First-principles data

With CHGNet 0.3.0 (machine-learned potential), we obtain for BaCa₂O₂SrTe₂ (P3m1) a cell volume V of 239.7 Å³ and a number of formula units Z of 1. With r2SCAN, we obtain for Ag3CuNi2Sn2 (Amm2) a cell volume V of 254.9 Å³ and a number of atoms in the cell of 16. With HSE06, we obtain for B₃C₄CaN (P6̄m2) a cell volume V of 104.1 Å³ and a number of atoms in the cell of 9. With r2SCAN, we obtain for AgScSe₂ (P2₁/m) a cell volume V of 209.6 Å³ and a number of formula units Z of 2. Calculations on Br₂Cu₃I (P3̄m1) with LDA yield a cell volume V of 115.7 Å³, a number of formula units Z of 1 and a volume per atom of 19.28 Å³. Calculations on Ni5Au2 (C2/m) with MACE-MPA-0 (machine-learned potential) yield a cell volume V of 180.8 Å³ and a number of atoms in the cell of 14. Calculations on GeTiO3 (R-3) with r²SCAN+rVV10 yield a cell volume V (hexagonal axes, Z = 6) of 414.1 Å³ and a volume per atom of 13.80 Å³. Calculations on bismuth oxytelluride (I4/mmm) with r2SCAN yield a cell volume V of 203.5 Å³, a number of formula units Z of 2 and a volume per atom of 20.35 Å³. With BEEF-vdW, we obtain for GeLu₂O₂ (I4/mmm) a cell volume V (10 atoms) of 185.1 Å³ and a volume per atom of 18.51 Å³. With SCAN+rVV10, we obtain for Pt₃S₄Se₄Sn (P3m1) a cell volume V (12 atoms) of 254.5 Å³. Calculations on F₆NiPd (R3̄) with HSE06 yield a cell volume V (hexagonal axes, Z = 3) of 294.3 Å³. Calculations on titanium sesquisulfide (R3̄c) with r2SCAN yield a cell volume V (hexagonal axes, Z = 6) of 535.4 Å³.